First-principles data

formula; space group; method; volume of the unit cell (Z = 1) [Å³]
Zr4ON; P-3m1; r2SCAN; 97.38